Computed values

r2SCAN with HSE06 band edges predicts that a Ni2In/6H-SiC (0001) Schottky junction (remark: this method failed its lab check) has a φ_Bn of 1.17 eV and a φ_Bp of 1.74 eV.